First-principles data

According to r2SCAN, Ni6FeAs (space group P4/mmm, tetragonal) has a reflectance (λ = 450 nm) of 63 %, a reflectance (λ = 550 nm) of 66 %, a reflectance (λ = 633 nm) of 69 % and a reflectance (λ = 650 nm) of 69 %.